r²SCAN+rVV10 gives orthorhombic MgSrBaAs$_{2}$ [Cmc2$_{1}$, no. 36] (at 300 K) an intragranular κ$_{lat}$ along the a axis (grain size 100 nm) of 2.0 W/mK, a b-axis κ$_{ph}$ within one 100 nm crystallite of 0.88 W/mK and a c-axis κ$_{ph}$ within one 100 nm crystallite of 1.5 W/mK.